Computed values

SnIn₂Pt₂RuY₃ (space group Amm2, #38) by r²SCAN => g(EF) 0.62 per eV per atom
Y6IrCu5 (space group Cmmm) by r²SCAN => plasma frequency ωp 4.17 eV, Fermi-surface rms average of vF 4.61 ×10⁵ m/s, ρ·λ 13.9 ×10⁻¹⁶ Ω m², minimum plasma frequency 4.07 eV, ħω_p (max) 4.23 eV, product of bulk resistivity and mean free path (ρ0λ) along the optimal axis 13.5 ×10⁻¹⁶ Ω m²